Calculated properties

compound, symmetry, case, functional, remark, result
orthorhombic Li2SrCrN3, Pbca, -, r2SCAN shifted to the HSE06 gap, -, calculated optical absorption onset relative to E_g 0.12 eV; threshold energy for direct absorption of 10 per micrometer 2.64 eV; direct optical absorption coefficient α at λ = 589 nm 0.00 per μm; η_max of an ideal 0.5 μm thick solar cell (direct transitions only) 13.6 %
NaMgNiAtO6, P312, -, r2SCAN+U, -, effective mass of electrons in the (001) plane 0.74 m₀; electron effective mass along c 1.4 m₀
monoclinic BaBiF5, C2/c, -, r2SCAN, -, C11 122 GPa; C12 44.9 GPa; C13 59.2 GPa; C22 118 GPa; C23 52.6 GPa; C33 91.5 GPa
CuHg2GaSe4, I-42m, -, r2SCAN+rVV10, -, density 7.05 g/cm^3; decomposition energy ΔE_d (compound minus competing phases) 24 meV per atom; E_coh per atom 2.81 eV atom⁻¹
monoclinic Ca2YNbO6, P21/c, -, r2SCAN shifted to the HSE06 gap, -, threshold energy for direct absorption of 1 per micrometer 5.24 eV; calculated optical absorption onset relative to E_g 0.20 eV; threshold energy for direct absorption of 10 per micrometer 5.35 eV; direct optical absorption coefficient α at λ = 589 nm 0.00 per μm; η_max of an ideal 0.5 μm thick solar cell (direct transitions only) 0.0 %
ZnMnTe2, R3m, -, r2SCAN+rVV10 shifted to the HSE06 gap, -, ordinary-ray index of refraction at a wavelength of 589 nm 2.95; refractive index at 589 nm for light polarized along c 2.92
rhombohedral CuSiO3, R3c, -, LDA+U, -, maximum spin magnetic moment on a single atom 0.569 μB
SrB2S4, R-3, -, PBEsol, -, formation energy from the elements -0.95 eV atom⁻¹
Mg2InTaO6, R3, (01-15) surface, r2SCAN, may be polar, surface formation energy 1.60 J/m²
LaMnSe3, P21/c, -, HSE06, -, calculated direct band gap 0.45 eV
Zr-terminated SrZrO3(101)/Ir(001) interface, -, -, r2SCAN+rVV10 with HSE06 band edges, -, n-SBH 2.57 eV
tetragonal Mg2AuIn2, I4/mmm, -, r2SCAN, -, gold 5d occupation number per atom 9.8; normalized first moment of the occupied Au 5d projected density of states about E_F -5.22 eV; indium 5s occupation number per atom 1.4; normalized first moment of the occupied In 5s projected density of states about E_F -4.91 eV; indium 5p occupation number per atom 2.2; normalized first moment of the occupied In 5p projected density of states about E_F -3.23 eV
orthorhombic Ba2RhIrN2, Pmmm, -, r2SCAN, -, volume-normalised absorption cross-section of a small spherical particle in water over 400–700 nm 28 μm²/μm³; volume-normalised absorption cross-section of a small spherical particle in water over 700–1350 nm 6.1 μm²/μm³
tetragonal BaFeIrP2, I-4m2, -, r2SCAN, -, phosphorus 3p occupation number per atom 4.0; normalized first moment of the occupied P 3p projected density of states about E_F -4.55 eV
monoclinic La2Pd2Ge, C2/c, -, r2SCAN, -, NN Pd–Ge separation 2.74 Å; NN La–Pd separation 2.97 Å
monoclinic Ba4Cu2O7, P21/c, T = 300 K, r2SCAN, -, wavenumber below which modes carry 50% of the heat in a polycrystal with 100 nm grains 59 cm⁻¹; wavenumber below which modes carry 90% of the heat in a polycrystal with 100 nm grains 128 cm⁻¹